Computed values

CrIr2Ag in P4/mmm / PET-OMat, harmonic, at constant volume, on a structure that the potential relaxed and DFT didn't / lattice specific heat C_v at 298 K (harmonic phonons, ML potential) 95.6 J/(mol K)
RuAl2Si in P6_3/mmc, no. 194 / PET-MAD, harmonic, at constant volume, on a structure that the potential relaxed and DFT didn't / lattice specific heat C_v at 298 K (harmonic phonons, ML potential) 86.8 J/(mol K)
Ag5Hg2In5(SO4)12 in P2/m / a learned potential, harmonic, at constant volume, without any electrons' part, on a structure that the potential relaxed and DFT didn't / lattice specific heat C_v at 298 K (harmonic phonons, ML potential) 1181 J/(mol K)
TiIn2Sn in Pbam / PET-OMat, harmonic, at constant volume, on a structure that the potential relaxed and DFT didn't / lattice specific heat C_v at 298 K (harmonic phonons, ML potential) 96.8 J/(mol K)
YNiC2 in Amm2, no. 38, element: Y / a learned potential, harmonic, at constant volume, without any electrons' part, on a structure that the potential relaxed and DFT didn't / lattice specific heat C_v at 298 K (harmonic phonons, ML potential) 74.0 J/(mol K)
Ba2TiOF6 in Cc, no. 9 / a learned potential, harmonic, at constant volume, without any electrons' part, on a structure that the potential relaxed and DFT didn't / lattice specific heat C_v at 298 K (harmonic phonons, ML potential) 213 J/(mol K)
Y2ZrN2S2 in Pnma / PET-MAD, harmonic, at constant volume, on a structure that the potential relaxed and DFT didn't / lattice specific heat C_v at 298 K (harmonic phonons, ML potential) 144.9 J/(mol K)
Cu5AlO4 in P-3m1 / PET-MAD, harmonic, at constant volume, on a structure that the potential relaxed and DFT didn't / lattice specific heat C_v at 298 K (harmonic phonons, ML potential) 197 J/(mol K)
Nb2MoTe4 in P6_3/m, no. 176 / PET-MAD, harmonic, at constant volume, on a structure that the potential relaxed and DFT didn't / lattice specific heat C_v at 298 K (harmonic phonons, ML potential) 166.6 J/(mol K)
Sb3Te5 in P-3m1, no. 164 / PET-MAD, harmonic, at constant volume, on a structure that the potential relaxed and DFT didn't / lattice specific heat C_v at 298 K (harmonic phonons, ML potential) 196.0 J/(mol K)
Ti6Sn5 in P6_3/mmc, no. 194 / a learned potential, harmonic, at constant volume, without any electrons' part, on a structure that the potential relaxed and DFT didn't / lattice specific heat C_v at 298 K (harmonic phonons, ML potential) 257 J/(mol K)
Hf4B2BiS in P-6m2, no. 187 / a learned potential, harmonic, at constant volume, without any electrons' part, on a structure that the potential relaxed and DFT didn't / lattice specific heat C_v at 298 K (harmonic phonons, ML potential) 169.6 J/(mol K)
Pb2InGaTe5 in Pna2_1, no. 33 / PET-MAD, harmonic, at constant volume, on a structure that the potential relaxed and DFT didn't / lattice specific heat C_v at 298 K (harmonic phonons, ML potential) 219.6 J/(mol K)
Bi2CuAlS5 in Cmc2_1, no. 36 / PET-MAD, harmonic, at constant volume, on a structure that the potential relaxed and DFT didn't / lattice specific heat C_v at 298 K (harmonic phonons, ML potential) 205.2 J/(mol K)
Ni2Al2O5 in Pmma, no. 51 / PET-OMat, harmonic, at constant volume, on a structure that the potential relaxed and DFT didn't / lattice specific heat C_v at 298 K (harmonic phonons, ML potential) 162.9 J/(mol K)
MgScSbO5 in Cmc2_1, no. 36 / PET-MAD, harmonic, at constant volume, on a structure that the potential relaxed and DFT didn't / lattice specific heat C_v at 298 K (harmonic phonons, ML potential) 147.2 J/(mol K)
Ti2Se5 in P2_1/m, no. 11 / PET-MAD, harmonic, at constant volume, on a structure that the potential relaxed and DFT didn't / lattice specific heat C_v at 298 K (harmonic phonons, ML potential) 164.5 J/(mol K)
NbZn in P4/mmm / PET-MAD, harmonic, at constant volume, on a structure that the potential relaxed and DFT didn't / lattice specific heat C_v at 298 K (harmonic phonons, ML potential) 47.2 J/(mol K)
Sr2YSnN3 in P2_1/m, no. 11 / PET-MAD, harmonic, at constant volume, on a structure that the potential relaxed and DFT didn't / lattice specific heat C_v at 298 K (harmonic phonons, ML potential) 151.2 J/(mol K)
Mg3WP4 in P-3 / PET-MAD, harmonic, at constant volume, on a structure that the potential relaxed and DFT didn't / lattice specific heat C_v at 298 K (harmonic phonons, ML potential) 174.4 J/(mol K)
B4 MgO / a learned potential, harmonic, at constant volume, without any electrons' part, on a structure that the potential relaxed and DFT didn't / lattice specific heat C_v at 298 K (harmonic phonons, ML potential) 35.6 J/(mol K); vs measured: MgO (periclase, Fm-3m): heat capacity = 37.8 J/(mol K) (298 K)
Sc3Sn4B in P2/c, no. 13 / PET-MAD, harmonic, at constant volume, on a structure that the potential relaxed and DFT didn't / lattice specific heat C_v at 298 K (harmonic phonons, ML potential) 181.6 J/(mol K)
CaMgAl4C4 in P2/m, no. 10, element: Mg / a learned potential, harmonic, at constant volume, without any electrons' part, on a structure that the potential relaxed and DFT didn't / lattice specific heat C_v at 298 K (harmonic phonons, ML potential) 176 J/(mol K)
TiTaN3 in C2/m, no. 12 / PET-MAD, harmonic, at constant volume, on a structure that the potential relaxed and DFT didn't / lattice specific heat C_v at 298 K (harmonic phonons, ML potential) 89.5 J/(mol K)